1. rhombohedral In4SnS8 (space group R3m): HSE06 with spin–orbit coupling undoped conductivity over relaxation time (900 K) 0.0081 ×10¹⁸ per Ω m s
2. orthorhombic Y2Ru3Ge5 (space group Ibam): r²SCAN with spin–orbit coupling (remark: The undoped crystal's own electrons and holes change the coefficient by 10 μV/K or more up to 10²⁰ per cm³ at 300 K, up to 10²¹ at 600 K and up to 10²¹ at 900 K, and the second set's often at heavier doping and lower temperature too. Those values hang on the overlap, and on giving electrons and holes the same relaxation time. HSE06 gives these bands no gap) undoped conductivity over relaxation time (300 K) 38 ×10¹⁸ per Ω m s, undoped conductivity over relaxation time (600 K) 47 ×10¹⁸ per Ω m s, undoped conductivity over relaxation time (900 K) 52 ×10¹⁸ per Ω m s
3. BiScS3 (space group P21/m): HSE06 with spin–orbit coupling undoped conductivity over relaxation time (best conducting, 900 K) 0.0023 ×10¹⁸ per Ω m s, undoped conductivity over relaxation time (second, 900 K) 0.0019 ×10¹⁸ per Ω m s, undoped conductivity over relaxation time (third, 900 K) 0.00043 ×10¹⁸ per Ω m s
4. monoclinic Cu2ZnIn2S5 (space group Cm): r²SCAN with spin–orbit coupling (remark: The undoped crystal's own electrons and holes change the coefficient by 10 μV/K or more up to 10¹⁹ per cm³ at 600 K and up to 10²⁰ at 900 K, and the second set's often at heavier doping and lower temperature too. Those values, of which some even have their sign reversed, hang on the gap, and on giving electrons and holes the same relaxation time. r2SCAN usually makes a gap too narrow. HSE06 gives these bands a gap of 1.17 eV) undoped conductivity over relaxation time (third, 300 K) 0.0038 ×10¹⁸ per Ω m s, undoped conductivity over relaxation time (third, 600 K) 0.18 ×10¹⁸ per Ω m s, undoped conductivity over relaxation time (third, 900 K) 0.75 ×10¹⁸ per Ω m s